Computed values

Zn6O(BO3)3(OH) in R3c by r²SCAN => conduction-band effective mass parallel to the ab plane 0.46 m_e, electron effective mass along [001] 0.44 m_e